First-principles data

crystal  space group  method  atomic volume [Å^3/atom]
Ca1 Sn1 Te2  C2/c, no. 15  r2SCAN+rVV10  32.2
Ag1 Cu2 O12 Pb2 V3  I4₁/a, no. 88  r2SCAN+U  13.0
Sc6Co3In2Ga  Cmmm  GGA-PBEsol  17.6
Gd4BiSbS4  P4/mmm  MACE-MPA-0 (machine-learned potential)  27.7
Mg1 S4 Zn3  P-4m2, no. 115  r²SCAN  20.3
Si2 Ti1 V1  Immm, no. 71  rev-vdW-DF2  13.9
Co2 Rh1  I4/mmm, no. 139  r²SCAN  12.2
BiSbTe3  R3m  HSE06+D3  33.3